Simulation summary

1. AlPaCl8 in I-4: r²SCAN total magnetic moment per formula unit 0.00 Bohr magnetons
2. vaterite-type GdBO₃ in C2/c: r²SCAN (remark: the magnetic order is undecided) magnetic moment 0.00 μB per formula unit